{"formula": "(20-21) omega-titanium surface", "experiment": "Ti (P63/mmc): work function = 4.3 eV (typical literature value)", "xc": "r²SCAN", "work function [eV]": 3.26}